Computed values

According to HSE, Sr2GaN (space group Pnma) (remark: without scattering by electrons; metallic, and in good metals electrons carry most of the heat; the lattice part leaves out scattering by electrons, so may be too high) has a HSE06 lattice thermal conductivity in the a direction at 300 K from the phonon BTE of 1.47 W m-1 K-1, a κph,b (300 K, HSE06 BTE) of 2.01 W m-1 K-1, a κL along c at 300 K (HSE06, phonon BTE) of 1.49 W m-1 K-1, a mean lattice contribution to the thermal conductivity at 300 K with all elements monoisotopic (Boltzmann equation, HSE06) of 1.66 W m-1 K-1 and a κL along the highest-κL direction (BTE, HSE06, 300 K) of 2.01 W m-1 K-1.